Calculated properties

NiO (space group Fm-3m) was studied in Meep, on r2SCAN+U with the gap of HSE06, where its WGP ER (λ = 193 nm) equals 15.6 dB and its wire-grid transmission for the passed polarisation at 193 nm equals 26 %.